At the r2SCAN level, Zr3MoC4 (C2/m) shows a cell volume (16 atoms) of 195.8 Å³.